First-principles data

| Crystal | Space group | Theory | Remark | Result |
|---|---|---|---|---|
| Ga3Al3N5P | No. 156 | PBE | - | unit cell volume 149.6 Å³; number of atoms in the cell 12; volume per atom 12.46 Å³ |
| Na2NiS2 | Ibam | PET-OMat-S (machine-learned potential) | not the ground state | cell volume V 397.1 Å³; number of atoms in the cell 20 |
| Cs2K2PdTe2Cl2 | No. 65 | r2SCAN+rVV10 | - | cell volume 591.7 Å³; number of formula units Z 2 |
| LiSbS3 | No. 161 | PET-OMAD-S+D3(BJ) (machine-learned potential) | - | unit-cell volume (hexagonal axes) 569.2 Å³; number of formula units Z 6; volume per atom 18.97 Å³ |
| Co3Pt3Fe2 | No. 160 | PBE | - | volume of the unit cell (hexagonal axes, 24 atoms) 319.9 Å³ |
| Al4N3P | No. 215 | LDA | - | unit cell volume 99.01 Å³; number of atoms in the cell 8 |
| Mn3TlTe3 | No. 176 | LDA | - | unit-cell volume (Z = 2) 301.9 Å³ |
| HfCuGe | No. 139 | PBEsol | - | cell volume V (12 atoms) 186.7 Å³; volume per atom 15.56 Å³ |
| cubic rubidium cadmium chloride | No. 221 | PET-OMAD-S (machine-learned potential) | - | unit-cell volume (5 atoms) 138.5 Å³ |
| C3Si3N8 | Pm | PBEsol | - | unit-cell volume (14 atoms) 116.0 Å³ |
| TiW4 | No. 87 | PET-MAD-S 1.6 (machine-learned potential) | - | unit cell volume (Z = 2) 159.8 Å³ |
| copper peroxide (CuO2) | No. 227 | PET-OMat-S (machine-learned potential) | - | conventional cell volume (Z = 16) 553.4 Å³ |